First-principles data

Crystal & Space group & Case & experiment & Method & Remark & Result \\
\hline
Ba-Ir-Sn compound Ba₃Ir₂Sn₄ & C2/m, monoclinic & - & - & r²SCAN & - & formation energy relative to the convex hull 56 meV/atom; cohesive energy Ec 4.31 eV/atom; electronic density of states at the Fermi level N(EF) 0.53 per eV per atom; bare electronic specific heat coefficient γ 11.34 mJ/(mol K²); density 7.77 g cm⁻³; formation energy per atom including spin-orbit coupling -0.593 eV/atom \\
Pu-Pd-Hg compound PuPd₆Hg & P4/mmm, tetragonal & - & - & r²SCAN & - & formation energy relative to the convex hull 0.0 meV/atom; cohesive energy Ec 4.01 eV/atom; electronic density of states at the Fermi level N(EF) 0.38 per eV per atom; bare electronic specific heat coefficient γ 7.20 mJ/(mol K²); density 13.38 g cm⁻³; formation energy per atom including spin-orbit coupling -0.498 eV/atom \\
Mg4In2N & I41/amd & - & - & r²SCAN & - & formation energy relative to the convex hull 14 meV/atom; cohesive energy Ec 2.75 eV/atom; electronic density of states at the Fermi level N(EF) 0.13 per eV per atom; bare electronic specific heat coefficient γ 2.17 mJ/(mol K²); density 4.45 g cm⁻³ \\
manganese aluminum fluoride MnAlF₅ & C2/c, monoclinic & - & - & r2SCAN+U & - & vibrational entropy at 50 K 11.9 J/(mol K); vibrational entropy at 100 K 41.3 J/(mol K); vibrational entropy at 200 K 103.6 J/(mol K); vibrational entropy at 298 K 154.7 J/(mol K); vibrational entropy at 600 K 261.8 J/(mol K); vibrational entropy at 1000 K 347.9 J/(mol K) \\
lithium cerium indium sulfide Li₃Ce₃InS₈ & R3̄m, rhombohedral & - & - & r²SCAN & - & formation energy relative to the convex hull 72 meV/atom; cohesive energy Ec 4.61 eV/atom; electronic density of states at the Fermi level N(EF) 0.98 per eV per atom; bare electronic specific heat coefficient γ 34.6 mJ/(mol K²); density 3.95 g cm⁻³ \\
manganese germanide Mn₃Ge & P6₃/mmc, hexagonal & - & Mn3Ge (phase not stated): Sommerfeld coefficient = 22.48 mJ/(mol K²) (single crystal, fit over 2-15 K, low-temperature specific heat) & PBEsol+DMFT & - & Sommerfeld coefficient γ 77.92 mJ/(mol K²) \\
brownmillerite-type Ca₂MnGaO₅ & Pnma, orthorhombic & - & - & r2SCAN+U & - & vibrational entropy at 50 K 9.0 J/(mol K); vibrational entropy at 100 K 39.6 J/(mol K); vibrational entropy at 200 K 116.1 J/(mol K); vibrational entropy at 298 K 181.8 J/(mol K); vibrational entropy at 600 K 319.5 J/(mol K); vibrational entropy at 1000 K 430.2 J/(mol K) \\
indium aluminum phosphide InAlP₂ & I4̄2d, tetragonal & - & - & r²SCAN & - & vibrational entropy at 50 K 10.0 J/(mol K); vibrational entropy at 100 K 30.8 J/(mol K); vibrational entropy at 200 K 71.6 J/(mol K); vibrational entropy at 298 K 103.6 J/(mol K); vibrational entropy at 600 K 167.6 J/(mol K); vibrational entropy at 1000 K 217.6 J/(mol K) \\
hafnium titanium carbide HfTi₂C & R3̄m, rhombohedral & - & - & r²SCAN & - & formation energy relative to the convex hull 89 meV/atom; cohesive energy Ec 6.32 eV/atom; electronic density of states at the Fermi level N(EF) 0.69 per eV per atom; bare electronic specific heat coefficient γ 6.52 mJ/(mol K²); density 7.73 g cm⁻³; formation energy per atom including spin-orbit coupling -0.492 eV/atom \\
Ba(OH)2·H2O & Pmc21 & - & - & r2SCAN+rVV10 & - & vibrational entropy at 50 K 13.6 J/(mol K); vibrational entropy at 100 K 41.6 J/(mol K); vibrational entropy at 200 K 93.6 J/(mol K); vibrational entropy at 298 K 135.2 J/(mol K); vibrational entropy at 600 K 226.4 J/(mol K); vibrational entropy at 1000 K 304.8 J/(mol K) \\
manganese chromium telluride MnCrTe₃ & R3̄, rhombohedral & - & - & r2SCAN+rVV10 & - & formation energy relative to the convex hull 31 meV/atom; cohesive energy Ec 3.38 eV/atom; electronic density of states at the Fermi level N(EF) 0.28 per eV per atom; bare electronic specific heat coefficient γ 3.25 mJ/(mol K²); density 6.32 g cm⁻³; formation energy per atom including spin-orbit coupling -0.435 eV/atom \\
scandium nickel platinum antimonide Sc₄NiPt₃Sb₄ & P4̄3m, cubic & - & - & GGA-PBEsol & - & mean coefficient of linear thermal expansion at T = 300 K 8.923 10⁻⁶/K; mode-averaged Grüneisen parameter at T = 300 K 1.708; constant-pressure heat capacity at 300 K 286.0 J/(mol K); S(298.15 K) 400.9 J/(mol K) \\
Ti-Pd-Al compound Ti₂PdAl₃ & R3̄m, rhombohedral & at the lattice parameters of Zr₂PdAl₃ & - & PBEsol+DMFT & - & Sommerfeld coefficient γ 30.630 mJ/(mol K²) \\
magnesium cobalt chromium sulfide Mg₂Co₃CrS₈ & R3̄m, rhombohedral & - & - & r²SCAN & - & vibrational entropy at 50 K 13 J/(mol K); vibrational entropy at 100 K 64 J/(mol K); vibrational entropy at 200 K 197 J/(mol K); vibrational entropy at 298 K 309 J/(mol K); vibrational entropy at 600 K 533 J/(mol K); vibrational entropy at 1000 K 708 J/(mol K) \\
amorphous Se₄₄Ge₂₅Sb₁₇As₁₄ & - & - & - & r2SCAN+rVV10 & a learned potential made the glass & vibrational entropy at 300 K 4.93 k_B per atom; zero-point energy 25.8 meV/atom \\
AgSeO₃ & P2₁/m, monoclinic & - & - & r2SCAN+rVV10 & - & formation energy relative to the convex hull 125 meV/atom; cohesive energy Ec 3.38 eV/atom; electronic density of states at the Fermi level N(EF) 0.35 per eV per atom; bare electronic specific heat coefficient γ 4.10 mJ/(mol K²); density 5.55 g cm⁻³ \\